First-principles data

When copper magnesium plutonium oxide (CuMgPu2O8) [No. 65] is calculated with r2SCAN shifted to the HSE06 gap, the computed blueshift of the absorption onset from the bandgap is 0.10 eV, the direct optical absorption onset E$_{onset}$ at 10 μm⁻¹ is 2.52 eV, the linear absorption coefficient (direct transitions, 589 nm) is 0.00 per μm and the theoretical maximum power conversion efficiency of a 0.5 μm thick solar cell from direct absorption is 16.4 %. When iron(III) phosphite (Fe$_{2}$(HPO$_{3}$)$_{3}$) [P6$_{3}$/m, No. 176] (for T = 300 K) is calculated with r2SCAN+U, the constant-volume heat capacity is 1.98 MJ/(m³ K).